tetragonal Ti3WCu2 (#123) by r²SCAN -> shortest Ti–Cu distance 2.68 Å, shortest Ti–W distance 2.69 Å
monoclinic LaOsO5 (#15) by r²SCAN -> shortest Os–O distance 1.77 Å, shortest La–O distance 2.38 Å
tetragonal Ca2NbPt3Ge4 (#115) by r²SCAN -> shortest Pt–Ge distance 2.51 Å, shortest Nb–Ge distance 2.62 Å, shortest Ca–Ge distance 3.20 Å
tetragonal RhAl8 (#139) by r²SCAN -> first-neighbor distance r(Al–Al) 2.69 Å, shortest Rh–Al distance 2.73 Å
rhombohedral ordered CaAs0.5P0.5 (#160) by r²SCAN+rVV10 -> shortest As–P distance 2.47 Å, shortest Ca–P distance 2.82 Å, shortest Ca–As distance 2.91 Å
tetragonal LaNi2GaAs (#129) by r²SCAN -> shortest Ni–As distance 2.36 Å, shortest Ni–Ga distance 2.44 Å, shortest La–As distance 3.15 Å
hexagonal La2RhAs2 (#194) by r²SCAN+rVV10 -> shortest Rh–As distance 2.47 Å, shortest La–As distance 3.07 Å
monoclinic C20H18Cr (#14) by r²SCAN+rVV10 -> shortest C–H distance 1.08 Å, first-neighbor distance r(C–C) 1.39 Å, shortest Cr–C distance 2.22 Å
tetragonal HfMn2Ge2 (#139) by r²SCAN -> first-neighbor distance r(Ge–Ge) 2.41 Å, shortest Mn–Ge distance 2.42 Å, shortest Hf–Ge distance 2.91 Å
Ca2Pd3PtGe4 (P-4m2) by r²SCAN -> shortest Pd–Ge distance 2.47 Å, shortest Pt–Ge distance 2.51 Å, shortest Ca–Pd distance 3.24 Å
trigonal Sc3Co2 (#164) by r²SCAN -> shortest Sc–Co distance 2.62 Å
monoclinic BaMoTeO5F2 (#14) by r²SCAN -> shortest Mo–O distance 1.73 Å, shortest Te–O distance 1.91 Å, shortest Mo–F distance 2.11 Å, shortest Ba–F distance 2.63 Å
monoclinic CuSb(PO4)2 (#11) by r²SCAN -> shortest P–O distance 1.50 Å, shortest Cu–O distance 1.88 Å, shortest Sb–O distance 2.07 Å
monoclinic Tl3UPu2Te6 (#12) by r²SCAN+rVV10 -> shortest U–Te distance 3.14 Å, shortest Pu–Te distance 3.15 Å, shortest Tl–Te distance 3.44 Å
cubic Y12Fe6Sn (#204) by r²SCAN -> first-neighbor distance r(Fe–Fe) 2.18 Å, shortest Y–Fe distance 2.77 Å, shortest Y–Sn distance 3.49 Å
tetragonal ZnGa2Bi2 (#127) by r²SCAN -> first-neighbor distance r(Ga–Ga) 2.55 Å, shortest Zn–Ga distance 2.55 Å, shortest Ga–Bi distance 2.97 Å
hexagonal BaZnSi (#194) by r²SCAN -> shortest Zn–Si distance 2.51 Å, shortest Ba–Si distance 3.51 Å, shortest Ba–Zn distance 3.51 Å
hexagonal Mn12P7 (#174) by r²SCAN -> shortest Mn–P distance 2.28 Å
monoclinic MnTi4S8 (#12) by r²SCAN -> shortest Ti–S distance 2.39 Å, shortest Mn–S distance 2.52 Å
hexagonal Pb5V3O12Cl (#176) by r²SCAN -> shortest V–O distance 1.71 Å, shortest Pb–O distance 2.34 Å, shortest Pb–Cl distance 3.18 Å
hexagonal Sc3RhPtGa3Ge (#174) by r²SCAN -> shortest Rh–Ga distance 2.56 Å, shortest Pt–Ga distance 2.58 Å, shortest Ga–Ge distance 2.68 Å, shortest Sc–Pt distance 2.80 Å
Au2PoS (Cm) by r²SCAN+rVV10 -> shortest Au–S distance 2.34 Å, shortest Au–Po distance 2.69 Å
hexagonal Mg2IrSn (#194) by r²SCAN -> shortest Ir–Sn distance 2.62 Å, shortest Mg–Ir distance 2.81 Å
W3NiRh4 (I4/mmm) by r²SCAN -> shortest Ni–Rh distance 2.65 Å, shortest W–Rh distance 2.65 Å
monoclinic ZnMn2Cl6 (#15) by r²SCAN+U+rVV10 -> shortest Zn–Cl distance 2.26 Å, shortest Mn–Cl distance 2.38 Å
PdRh5Se8 (F-43m) by r²SCAN -> shortest Rh–Se distance 2.40 Å, shortest Pd–Se distance 2.44 Å
triclinic Ag6Zn3Ga2 (#2) by r²SCAN -> shortest Zn–Ga distance 2.53 Å, shortest Ag–Ga distance 2.69 Å
Fr4InSbCl12 (P4/mmm) by r²SCAN+rVV10 -> shortest Sb–Cl distance 2.39 Å, shortest In–Cl distance 2.53 Å, shortest Fr–Cl distance 3.55 Å
triclinic Li4ZrNbTe2O12 (#1) by r²SCAN -> shortest Te–O distance 1.90 Å, shortest Nb–O distance 1.91 Å, shortest Li–O distance 1.97 Å, shortest Zr–O distance 2.02 Å
monoclinic Ac2FeRhO6 (#14) by r²SCAN+U -> shortest Fe–O distance 2.00 Å, shortest Rh–O distance 2.05 Å, shortest Ac–O distance 2.53 Å
monoclinic Ca2MnRuO6 (#14) by r²SCAN+U -> shortest Mn–O distance 1.92 Å, shortest Ru–O distance 1.96 Å, shortest Ca–O distance 2.31 Å
MgSbF5 (P21/c) by r²SCAN -> shortest Mg–F distance 1.96 Å, shortest Sb–F distance 2.01 Å